Computed values

We ran r²SCAN+SOC on RaNb2O6 (space group P21/c) and found that its energy separation of the spin-split valence bands is 0.00 meV, its valence-band spin-splitting constant is 0.00 eV Å, its spin splitting of the conduction band is 0.00 meV and its spin-splitting parameter α of the conduction band is 0.00 eV Å.
We ran HSE06 on Ga4GeO7 (space group No. 31) and found that its calculated bandgap is 4.13 eV.
We ran r²SCAN on LaY2Mg3 intermetallic (space group No. 123) and found that its imaginary part of the interband dielectric function at 0.5 eV is 42, its imaginary part of the interband dielectric function at 0.75 eV is 29, its imaginary part of the interband dielectric function at 1 eV is 28, its imaginary part of the interband dielectric function at 1.25 eV is 29, its imaginary part of the interband dielectric function at 1.5 eV is 23 and its imaginary part of the interband dielectric function at 2 eV is 17.
When Ru7Rh2 (space group P-31m) is calculated with HSE06, the mean atomic volume is 13.3 Å^3/atom.